Calculated properties

[r2SCAN+SOC] Tl₄InBr₃I₂ in C2/m (remark: doubtful: it includes the strain energy of another functional's geometry): energy of mixing ΔE_mix (reference states: Tl₅Br₃I₂ and In₅Br₃I₂, both in space group C2/m) = 1.472 meV per atom